{"formula": "β-HfIN", "case": "at 300 K", "xc": "r2SCAN+rVV10", "κ_lat (a axis) [W/mK]": 20, "LTC along the b-axis [W/mK]": 20, "lattice thermal conductivity along the c axis [W/mK]": 1.3}
{"formula": "a-As26S74", "xc": "r2SCAN+rVV10", "remark": "a learned potential made the glass", "volumetric mass density [g/cm³]": 2.71}
{"formula": "trigonal Au2BaCaGa2", "sg": "P-3m1", "xc": "r²SCAN", "400–700 nm absorption cross section per volume of a sphere in water in the small-particle limit [μm²/μm³]": 34, "700–1350 nm absorption cross section per volume of a sphere in water in the small-particle limit [μm²/μm³]": 5.4}
{"formula": "orthorhombic Gd7Pt2Te2", "sg": "Imm2", "xc": "r²SCAN", "enthalpy of formation [eV atom⁻¹]": -1.09}
{"formula": "monoclinic As2Zn", "sg": "P21/c", "xc": "r²SCAN", "bulk modulus B0 [GPa]": 63, "expt.": "bulk modulus 56 GPa"}
{"formula": "Ga3Al", "sg": "Cmmm", "xc": "r²SCAN", "remark": "elastically unstable", "C44 [GPa]": 12.4, "C55 [GPa]": -1.3, "C66 [GPa]": 9.9}
{"formula": "monoclinic O12Rb2U3W", "sg": "C2/m", "xc": "r2SCAN+U", "main component Vzz of the EFG tensor at Rb [×10²¹ V/m²]": 0.61, "EFG asymmetry (Rb)": 0.13, "Rb quadrupolar coupling constant CQ (absolute value) [MHz]": 1.98, "frequency of the uppermost Rb NQR line [MHz]": 0.994, "main component Vzz of the EFG tensor at W [×10²¹ V/m²]": 3.61, "EFG asymmetry (W)": 0.23}
{"formula": "monoclinic S4SbU", "sg": "C2/m", "xc": "r2SCAN+rVV10", "number of electrons in occupied 3p states per S atom": 4.4, "sulfur 3p band centre (filled states only, valence band top at zero) [eV]": -2.40}
{"formula": "monoclinic NiPt2", "sg": "P21/c", "xc": "r²SCAN", "nearest-neighbour bond length d(Ni–Pt) [Å]": 2.58}
{"formula": "tetragonal BaCu2S2", "sg": "I4/mmm", "xc": "r²SCAN", "hydrostatic pressure coefficient of the energy gap [meV/GPa]": -21.5, "computed slope of Eg versus the natural logarithm of volume [eV]": 1.56, "computed volume deformation potential of the minimum direct band gap [eV]": 1.56, "bulk modulus [GPa]": 72.5}
{"formula": "rhombohedral CaO6Y2Zr", "sg": "R3", "xc": "r²SCAN", "enthalpy of formation [eV atom⁻¹]": -3.69}
{"formula": "trigonal AsIn4P2Sb", "sg": "P3m1", "xc": "PET-OMat-S (machine-learned potential)", "enthalpy of formation [eV atom⁻¹]": -0.16}
{"formula": "orthorhombic AgB3O5", "sg": "Pna21", "xc": "r²SCAN", "C44 [GPa]": 65.5, "C55 [GPa]": 88.2, "C66 [GPa]": 23.9}
{"formula": "Ba3Pd2Sn4", "sg": "C2/m", "xc": "r²SCAN", "C11 [GPa]": 61.1, "C12 [GPa]": 33.9, "C13 [GPa]": 27.0, "C22 [GPa]": 78.5, "C23 [GPa]": 40.4, "C33 [GPa]": 68.2}
{"formula": "hexagonal HfMn4Nb", "sg": "P63mc", "xc": "GGA-PBEsol", "enthalpy of formation [eV atom⁻¹]": -0.19}
{"formula": "Co3ZnAl4", "sg": "P4/mmm", "xc": "r²SCAN", "unscreened free-electron (Drude) plasma energy [eV]": 3.76, "minimum Drude plasma frequency over polarization directions [eV]": 1.96, "lowest plasmon energy [eV]": 19.06, "αs (opaque sample) [%]": 42, "T_lum (film thickness 10 nm) [%]": 22, "width of the hyperbolic frequency range [eV]": 0.00}
{"formula": "triclinic Ba2BiIrO6(110) surface", "sg": "P-1", "case": "terminated by 2 O over BiIr and, on the other side, terminated by O over 2 Ba", "xc": "r²SCAN", "average surface energy [J/m^2]": 0.79, "isotropic part of the mean tensile surface stress [N/m]": 0.0}
{"formula": "Sr3CaBi6", "sg": "C2", "xc": "GGA-PBEsol", "polycrystalline longitudinal elastic wave velocity vl [km/s]": 2.835, "transverse elastic wave velocity in the polycrystal [km/s]": 1.494, "θD^el [K]": 154.0}
{"formula": "Nb3Mn3Ge2Si", "sg": "P-62m", "xc": "r²SCAN", "nearest-neighbour bond length d(Mn–Si) [Å]": 2.41, "nearest-neighbour bond length d(Mn–Ge) [Å]": 2.55, "nearest-neighbour bond length d(Nb–Si) [Å]": 2.69}
{"formula": "cubic LaSe(100) on a rhombohedral BaSiF6(10-10) substrate", "xc": "r2SCAN+rVV10", "remark": "this method failed a lab check: work of separation", "work of separation [J/m^2]": 0.320}
{"formula": "zinc-blende GaSb", "sg": "F-43m", "case": "zinc–silicon defect pair (ZnGa–SiSb)", "xc": "r²SCAN", "E_bind (Si_{Sb}^-1 + Zn_{Ga}^-1 ⇌ (Si_{Sb}-Zn_{Ga})^-2, positive means attraction) [eV]": -0.41}
{"formula": "monoclinic MgO32Si16", "sg": "P2/m", "xc": "HSE", "computed VBM–CBM gap [eV]": 3.25}
{"formula": "cubic H6InSb", "sg": "Fm-3m", "xc": "r²SCAN", "enthalpy of formation [eV atom⁻¹]": 0.38}
{"formula": "monoclinic Cu2Ga5Y4", "sg": "P2/m", "xc": "r²SCAN", "volume per atom [Å^3/atom]": 20.6}
{"formula": "hexagonal Ga3LaZn2", "sg": "P6/mmm", "xc": "r²SCAN", "room-temperature resistivity [micro-ohm cm]": 18.1}
{"formula": "RaCo3V2O8(OH)2", "sg": "R-3m", "xc": "r2SCAN+U", "magnitude of the spin contribution to the cobalt magnetic moment in the presence of SOC [μB]": 2.55, "total spin mag. moment incl. SO coupling [μB per formula unit]": 3.00}
{"formula": "monoclinic Ge2Ni2Pd", "sg": "Pm", "xc": "r²SCAN", "400–700 nm absorption cross section per volume of a sphere in water in the small-particle limit [μm²/μm³]": 17, "700–1350 nm absorption cross section per volume of a sphere in water in the small-particle limit [μm²/μm³]": 5.1}
{"formula": "hexagonal AuC2SbY4", "sg": "P-6m2", "xc": "r²SCAN", "optical reflectivity R at 450 nm [%]": 56, "optical reflectivity R at 550 nm [%]": 48, "optical reflectivity R at 633 nm [%]": 45, "optical reflectivity R at 650 nm [%]": 44}
{"formula": "chalcopyrite AsGa2P", "sg": "I-42d", "case": "mobile holes (h⁺)", "xc": "r2SCAN + SOC", "peak thermoelectric power factor per relaxation time at 300 K for a thermopower magnitude of 100 μV/K or more [×10¹⁰ W/(m K² s)]": 8.8, "peak thermoelectric power factor per relaxation time at 600 K for a thermopower magnitude of 100 μV/K or more [×10¹⁰ W/(m K² s)]": 36}
{"formula": "monoclinic Ca2Co3FeP2Si2", "sg": "C2", "case": "+2.4% biaxial strain in the (001) plane", "xc": "GGA-PBEsol", "volume per atom [Å^3/atom]": 14.5}
{"formula": "hexagonal Nd3Rb3S5Se", "sg": "P63", "xc": "r²SCAN", "G-modulus [GPa]": 23, "Young modulus [GPa]": 57}
{"formula": "monoclinic Fe2O5Ti", "sg": "C2/c", "case": "neutral missing iron atom (VFe), Fe-rich", "xc": "r2SCAN+U", "defect formation energy [eV]": 7.54}